{"formula": "ordered In0.5Al0.5Sb", "sg": "P3m1, trigonal", "xc": "PBEsol", "unit cell volume [Å³]": 382.6, "number of atoms in the cell": 12, "volume per atom [Å³]": 31.88}
{"formula": "Ba3RuP3", "sg": "C2/m", "xc": "r²SCAN", "unit-cell volume (112 atoms) [Å³]": 3167}
{"formula": "GaPt2Ba5O11", "sg": "Pnma, orthorhombic", "xc": "r²SCAN", "volume of the unit cell [Å³]": 1237, "number of formula units Z": 4}
{"formula": "ReWB", "sg": "Fmmm, orthorhombic", "xc": "PBE", "unit cell volume (24 atoms) [Å³]": 288.5}
{"formula": "InAs (indium arsenide)", "xc": "HSE06", "unit cell volume [Å³]": 228.0, "number of atoms in the cell": 8}
{"formula": "AlGaSb2", "sg": "R3m, rhombohedral", "xc": "HSEsol", "cell volume V (hexagonal axes) [Å³]": 341.0, "number of formula units Z": 3}
{"formula": "Ni7Ca2Ba10K2O27", "sg": "C2, monoclinic", "xc": "r²SCAN", "volume of the conventional unit cell [Å³]": 1400, "number of formula units Z": 2}
{"formula": "Mn2RbCs3Br8", "sg": "P-3m1, trigonal", "xc": "r2SCAN+U+rVV10", "unit cell volume [Å³]": 564.5, "number of atoms in the cell": 14}
{"formula": "Mo3Ti3N4", "sg": "P4mm, tetragonal", "xc": "HSE06", "volume of the conventional unit cell [Å³]": 108.0, "number of atoms in the cell": 10}
{"formula": "AlGaIn2P4", "sg": "R3m, rhombohedral", "xc": "PBEsol", "volume of the unit cell (hexagonal axes) [Å³]": 546.6, "number of formula units Z": 3}
{"formula": "Fe13Si2", "sg": "C2/m, monoclinic", "xc": "r²SCAN", "unit cell volume (Z = 2) [Å³]": 345.0}
{"formula": "CsKAgSb", "sg": "Ama2", "xc": "LDA", "unit cell volume [Å³]": 547.9, "number of formula units Z": 4}